DFT results

Within HSE06 with spin–orbit coupling, conduction electrons in Ge3Te2Se (space group P3m1) is found to have a Seebeck coefficient S at T = 300 K and doping concentration 1e+18 cm⁻³ of -422 μV K⁻¹, a Seebeck coefficient S at T = 300 K and doping concentration 1e+20 cm⁻³ of -85 μV K⁻¹ and a Seebeck coefficient S at T = 300 K and doping concentration 1e+21 cm⁻³ of -57 μV K⁻¹.

Within HSE06 with spin–orbit coupling, holes in Sr4GaTaO8 (space group Cmmm) is found to have a Seebeck coefficient S at T = 300 K and doping concentration 1e+18 cm⁻³ of 642 μV K⁻¹, a Seebeck coefficient S at T = 300 K and doping concentration 1e+19 cm⁻³ of 444 μV K⁻¹, a Seebeck coefficient S at T = 300 K and doping concentration 1e+20 cm⁻³ of 252 μV K⁻¹ and a Seebeck coefficient S at T = 300 K and doping concentration 1e+21 cm⁻³ of 95 μV K⁻¹.

P-type carriers in InTeS (space group P2_1/c) was studied in HSE06 with spin–orbit coupling, where its Seebeck coefficient S at T = 300 K and doping concentration 1e+18 cm⁻³ equals 613 μV K⁻¹, its Seebeck coefficient S at T = 300 K and doping concentration 1e+19 cm⁻³ equals 415 μV K⁻¹, its Seebeck coefficient S at T = 300 K and doping concentration 1e+20 cm⁻³ equals 222 μV K⁻¹ and its Seebeck coefficient S at T = 300 K and doping concentration 1e+21 cm⁻³ equals 53 μV K⁻¹.

Conduction electrons in Ba2B10O17 (space group P-1) was studied in r²SCAN with spin–orbit coupling, where its Seebeck coefficient S at T = 300 K and doping concentration 1e+18 cm⁻³ equals -429 μV K⁻¹, its Seebeck coefficient S at T = 300 K and doping concentration 1e+19 cm⁻³ equals -237 μV K⁻¹ and its Seebeck coefficient S at T = 300 K and doping concentration 1e+20 cm⁻³ equals -87 μV K⁻¹.

Electrons in BaZnO2 (space group P3121) was studied in r²SCAN with spin–orbit coupling, where its Seebeck coefficient S at T = 300 K and doping concentration 1e+18 cm⁻³ equals -374 μV K⁻¹, its Seebeck coefficient S at T = 300 K and doping concentration 1e+19 cm⁻³ equals -186 μV K⁻¹ and its Seebeck coefficient S at T = 300 K and doping concentration 1e+20 cm⁻³ equals -56 μV K⁻¹.

Within r²SCAN with spin–orbit coupling, conduction electrons in Lu2MgGe2 (space group P4/mbm) (remark: The undoped crystal's own electrons and holes change the coefficient by 10 μV/K or more up to 10²¹ per cm³ at 300 K, up to 10²¹ at 600 K and up to 10²¹ at 900 K, and the second set's often at heavier doping and lower temperature too. Those values, of which some even have their sign reversed, hang on the overlap, and on giving electrons and holes the same relaxation time. r2SCAN can close a real gap. HSE06 gives these bands no gap) is found to have a Seebeck coefficient S at T = 300 K and doping concentration 1e+18 cm⁻³ of 3 μV K⁻¹, a Seebeck coefficient S at T = 300 K and doping concentration 1e+19 cm⁻³ of 3 μV K⁻¹, a Seebeck coefficient S at T = 300 K and doping concentration 1e+20 cm⁻³ of 3 μV K⁻¹ and a Seebeck coefficient S at T = 300 K and doping concentration 1e+21 cm⁻³ of 3 μV K⁻¹.

Within r²SCAN with spin–orbit coupling, p-type carriers in CaSn2Se3 (space group Immm) (remark: The undoped crystal's own electrons and holes change the coefficient by 10 μV/K or more up to 10¹⁹ per cm³ at 900 K, and the second set's often at heavier doping and lower temperature too. Those values hang on the gap, and on giving electrons and holes the same relaxation time. r2SCAN usually makes a gap too narrow. HSE06 gives these bands a gap of 0.72 eV) is found to have a Seebeck coefficient S at T = 300 K and doping concentration 1e+18 cm⁻³ of 327 μV K⁻¹, a Seebeck coefficient S at T = 300 K and doping concentration 1e+19 cm⁻³ of 150 μV K⁻¹, a Seebeck coefficient S at T = 300 K and doping concentration 1e+20 cm⁻³ of 52 μV K⁻¹ and a Seebeck coefficient S at T = 300 K and doping concentration 1e+21 cm⁻³ of 50 μV K⁻¹.

Conduction electrons in YbAuBi (space group P6_3mc) was studied in r²SCAN with spin–orbit coupling (remark: The undoped crystal's own electrons and holes change the coefficient by 10 μV/K or more up to 10²¹ per cm³ at 300 K, up to 10²¹ at 600 K and up to 10²¹ at 900 K, and the second set's often at heavier doping and lower temperature too. Those values hang on the overlap, and on giving electrons and holes the same relaxation time. r2SCAN can close a real gap), where its Seebeck coefficient S at T = 300 K and doping concentration 1e+18 cm⁻³ equals -87 μV K⁻¹, its Seebeck coefficient S at T = 300 K and doping concentration 1e+19 cm⁻³ equals -87 μV K⁻¹, its Seebeck coefficient S at T = 300 K and doping concentration 1e+20 cm⁻³ equals -86 μV K⁻¹ and its Seebeck coefficient S at T = 300 K and doping concentration 1e+21 cm⁻³ equals -68 μV K⁻¹.

Within r²SCAN with spin–orbit coupling, electrons in RhPSe (space group P213) (remark: The undoped crystal's own electrons and holes change the coefficient by 10 μV/K or more up to 10¹⁸ per cm³ at 900 K, and the second set's often at heavier doping and lower temperature too. Those values hang on the gap, and on giving electrons and holes the same relaxation time. r2SCAN usually makes a gap too narrow. HSE06 gives these bands a gap of 1.79 eV) is found to have a Seebeck coefficient S at T = 300 K and doping concentration 1e+18 cm⁻³ of -724 μV K⁻¹, a Seebeck coefficient S at T = 300 K and doping concentration 1e+19 cm⁻³ of -526 μV K⁻¹, a Seebeck coefficient S at T = 300 K and doping concentration 1e+20 cm⁻³ of -330 μV K⁻¹ and a Seebeck coefficient S at T = 300 K and doping concentration 1e+21 cm⁻³ of -152 μV K⁻¹.

Conduction electrons in KSn(SO4)F (space group P-1) was studied in HSE06 with spin–orbit coupling, where its Seebeck coefficient S at T = 300 K and doping concentration 1e+18 cm⁻³ equals -616 μV K⁻¹, its Seebeck coefficient S at T = 300 K and doping concentration 1e+19 cm⁻³ equals -419 μV K⁻¹, its Seebeck coefficient S at T = 300 K and doping concentration 1e+20 cm⁻³ equals -236 μV K⁻¹ and its Seebeck coefficient S at T = 300 K and doping concentration 1e+21 cm⁻³ equals -96 μV K⁻¹.

Within r²SCAN with spin–orbit coupling, conduction electrons in PbHfS3 (space group Pnma) is found to have a Seebeck coefficient S at T = 300 K and doping concentration 1e+18 cm⁻³ of -574 μV K⁻¹, a Seebeck coefficient S at T = 300 K and doping concentration 1e+19 cm⁻³ of -377 μV K⁻¹, a Seebeck coefficient S at T = 300 K and doping concentration 1e+20 cm⁻³ of -187 μV K⁻¹ and a Seebeck coefficient S at T = 300 K and doping concentration 1e+21 cm⁻³ of -60 μV K⁻¹.

P-type carriers in β-BaP2O6 was studied in HSE06 with spin–orbit coupling (remark: The holes are so heavy that they may hop rather than move in bands, which the calculation assumes), where its Seebeck coefficient S at T = 300 K and doping concentration 1e+18 cm⁻³ equals 739 μV K⁻¹, its Seebeck coefficient S at T = 300 K and doping concentration 1e+19 cm⁻³ equals 541 μV K⁻¹, its Seebeck coefficient S at T = 300 K and doping concentration 1e+20 cm⁻³ equals 344 μV K⁻¹ and its Seebeck coefficient S at T = 300 K and doping concentration 1e+21 cm⁻³ equals 159 μV K⁻¹.